{"compound": "Tl2TeAt4", "space_group": "I4/mmm", "method": "r2SCAN+rVV10 shifted to the HSE06 gap", "calculated onset energy in excess of the band gap Eg [eV]": 0.48, "threshold energy for direct absorption of 10 per micrometer [eV]": 2.39, "direct-transition absorption coefficient α(589 nm) [per μm]": 1.2, "ideal solar cell efficiency η (thickness L = 0.5 μm, direct absorption) [%]": 17.0}